With DFT (r2SCAN), we obtain for BaPdO3 in P63cm a mean on site force constant (Ba) of 81 N/m, a mean on site force constant (Pd) of 606 N/m and a mean on site force constant (O) of 184 N/m.